crystal, space group, case, method, remark, result
HgInAsSe, R3m, N substituting for Se, HSE06, -, transition level above valence band (0/-1) 0.02 eV; transition level below conduction band (0/-1) 0.18 eV
Ge3O4, P42/mbc, "S substituting for O, site 8g at 0.33 0.83 0.25", r2SCAN with HSE06 band edges, further charges may be stable, transition level above valence band (+1/0) 0.51 eV; transition level below conduction band (+1/0) 2.67 eV
Ba3P2Se8, P21/c, "As substituting for Se, site 4e at 0.12 0.55 0.15", r2SCAN+rVV10 with HSE06 band edges, -, transition level above valence band (+2/+1) 0.08 eV; transition level below conduction band (+2/+1) 1.95 eV; transition level above valence band (+1/0) 0.83 eV; transition level below conduction band (+1/0) 1.21 eV; transition level above valence band (0/-1) 0.87 eV; transition level below conduction band (0/-1) 1.16 eV
half-Heusler TaRuSb, -, Ta-site vacancy, HSE06, -, transition level above valence band (+1/-2) 0.69 eV; transition level below conduction band (+1/-2) 0.61 eV; transition level above valence band (-2/-3) 0.88 eV; transition level below conduction band (-2/-3) 0.42 eV
LiMg4Os2H13, P63/mmc, antisite Mg on the Li sublattice, r2SCAN with HSE06 band edges, further charges may be stable, transition level above valence band (+1/0) 4.20 eV; transition level below conduction band (+1/0) 0.39 eV
CdSiSb2, I-42d, Li substituting for Cd, HSE06, -, transition level above valence band (0/-1) 0.01 eV; transition level below conduction band (0/-1) 0.93 eV
P2S7, P21/c, H at an interstitial site, HSE06, -, transition level above valence band (+1/-1) 1.63 eV; transition level below conduction band (+1/-1) 1.33 eV
γ-Si3N4, Fd-3m, O on N's site, DD-RSH-CAM, -, transition level above valence band (+1/-1) 4.74 eV; transition level below conduction band (+1/-1) 0.66 eV
trigonal Mg3Sb2, -, Sb-site vacancy, DD-RSH-CAM, further charges may be stable, transition level above valence band (+1/0) 0.62 eV; transition level below conduction band (+1/0) 0.00 eV
β-Y2Si2O7, C2/m, "O-site vacancy, site 2c at 0 0 0.5", DD-RSH-CAM, further charges may be stable, transition level above valence band (+2/0) 5.85 eV; transition level below conduction band (+2/0) 2.79 eV
bixbyite In2O3, -, F at an interstitial site next to Mg substituting for In, PBE0, Mg_In–F_i(0) can rearrange into a lower defect; Mg_In–F_i can rearrange into a lower defect, transition level above valence band (0/-1) 1.07 eV
Mg6SnO8, Fm-3m, Mg interstitial, r2SCAN with HSE06 band edges, "further charges may be stable; The perfect crystal gains by a distortion that a defect or a carrier set off in another calculation, so it is probably unstable at 0 K, and these numbers are for the undistorted form", transition level above valence band (+2/+1) 5.45 eV; transition level below conduction band (+2/+1) 0.12 eV
Ba2NdSbO6, R-3, Mg on Nd's site, r2SCAN with HSE06 band edges, further charges may be stable; 4f levels left out, transition level above valence band (0/-1) 0.97 eV; transition level below conduction band (0/-1) 4.76 eV
RuPS, P21/c, Cl substituting for S, HSE06, -, transition level above valence band (+1/0) 0.57 eV; transition level below conduction band (+1/0) 0.66 eV; transition level above valence band (0/-1) 0.95 eV; transition level below conduction band (0/-1) 0.29 eV
Ag2SnSe2S, Cmc21, antisite Sn on the Ag sublattice, r2SCAN+rVV10 with HSE06 band edges, further charges may be stable, transition level above valence band (+2/+1) 0.01 eV; transition level below conduction band (+2/+1) 0.80 eV; transition level above valence band (+1/0) 0.80 eV; transition level below conduction band (+1/0) 0.01 eV
SrCaNF, R3m, Li substituting for Ca, DD-RSH-CAM, further charges may be stable, transition level above valence band (0/-1) 1.38 eV; transition level below conduction band (0/-1) 2.34 eV
Ag2CdSiTe4, I-42m, H at an interstitial site, HSE06, -, transition level above valence band (+1/-1) 0.58 eV; transition level below conduction band (+1/-1) 0.53 eV
2H-CuAlO2, P63/mmc, O-site vacancy, DD-RSH-CAM, further charges may be stable, transition level above valence band (+2/+1) 0.82 eV; transition level below conduction band (+2/+1) 3.52 eV; transition level above valence band (+1/0) 1.72 eV; transition level below conduction band (+1/0) 2.63 eV
Li4GeO4, Cmcm, Ge interstitial, r2SCAN with HSE06 band edges, -, transition level above valence band (+2/0) 3.71 eV; transition level below conduction band (+2/0) 2.48 eV
BaP3, C2/m, "Se on P's site, site 8j at 0.08 0.27 0.71", HSE06, further charges may be stable, transition level above valence band (+1/-1) 0.98 eV; transition level below conduction band (+1/-1) 0.19 eV
double perovskite La2ZnPtO6, -, Eu substituting for La, r2SCAN with HSE06 band edges, -, transition level above valence band (0/-1) 2.24 eV; transition level below conduction band (0/-1) 1.10 eV
K3(SeO4)F, I4/mcm, F-site vacancy, DD-RSH-CAM, further charges may be stable, transition level above valence band (+1/0) 8.36 eV; transition level below conduction band (+1/0) 1.24 eV
"glassy O-Sr-Ti (20 at.% Sr and 20 at.% Ti, balance O)", -, "C substituting for O, mean over sites", HSE06, this method failed its lab check; a learned potential made the glass, transition level above valence band (+1/-2) 3.42 eV; transition level below conduction band (+1/-2) 1.39 eV
Na8Ga2O7, P21/c, "Ga vacancy, site 4e at 0.19 0.72 0.15", r2SCAN with HSE06 band edges, further charges may be stable, transition level above valence band (+2/+1) 0.62 eV; transition level below conduction band (+2/+1) 3.36 eV; transition level above valence band (+1/0) 1.37 eV; transition level below conduction band (+1/0) 2.61 eV; transition level above valence band (0/-1) 1.97 eV; transition level below conduction band (0/-1) 2.01 eV
rutile SnO2, P42/mnm, Ca substituting for Sn, r2SCAN with HSE06 band edges, -, transition level above valence band (-1/-2) 1.50 eV; transition level below conduction band (-1/-2) 1.34 eV
AgCd2AlTe4, I-42m, Al on Cd's site, HSE06, -, transition level above valence band (+1/0) 1.81 eV; transition level below conduction band (+1/0) 0.02 eV
Mg3WO6, R-3, "C substituting for O, site 18f at 0.02 0.19 0.89", HSE06, further charges may be stable, transition level above valence band (+4/+1) 3.01 eV; transition level below conduction band (+4/+1) 1.79 eV; transition level above valence band (+1/0) 3.33 eV; transition level below conduction band (+1/0) 1.48 eV; transition level above valence band (0/-2) 3.46 eV; transition level below conduction band (0/-2) 1.35 eV
CH10AlFN2O6P2, Cmcm, O on F's site, r2SCAN+rVV10 with HSE06 band edges, further charges may be stable, transition level above valence band (0/-1) 2.69 eV; transition level below conduction band (0/-1) 4.64 eV
BaTe2, I4/mcm, Te-site vacancy, r2SCAN+rVV10 with HSE06 band edges, -, transition level above valence band (0/-1) 1.08 eV; transition level below conduction band (0/-1) 0.04 eV
CaAs2O6, P-31m, F substituting for O, r2SCAN with HSE06 band edges, further charges may be stable, transition level above valence band (+1/-1) 4.48 eV; transition level below conduction band (+1/-1) 1.23 eV
low cordierite Mg2Al4Si5O18, -, "P substituting for Si, site 4a at 0 0 0.25", HSE06, -, transition level above valence band (+1/-1) 5.57 eV; transition level below conduction band (+1/-1) 1.16 eV
beta-MgSO4, -, "O-site vacancy, site 8d at 0.12 0.07 0.34", DD-RSH-CAM, further charges may be stable, transition level above valence band (+2/0) 4.11 eV; transition level below conduction band (+2/0) 6.73 eV